Ba2CsS4Sn [Cmcm, No. 63] / r²SCAN+rVV10 / Fermi-level DOS including spin-orbit effects 0.05 per eV per atom
InO6PtSr2 [P21/c, No. 14] / r2SCAN / Fermi-level DOS including spin-orbit effects 0.55 per eV per atom